At the ensemble Monte Carlo (on r2SCAN's valleys corrected by HSE06) level, tetragonal YAgTe₂ (space group P4̄2₁m) shows a fall of the electrons' velocity between the field of its maximum and twice that field of 26 %, a maximum drift velocity of electrons of 0.57 10⁷ cm/s, a field at which electrons reach 90% of their maximum velocity of 75 kV/cm, an electron mobility along the field by Monte Carlo of 83 cm²/(V s), a field at the electrons' peak velocity of 110 kV/cm and a mean energy of electrons at 20 kV/cm of 0.044 eV.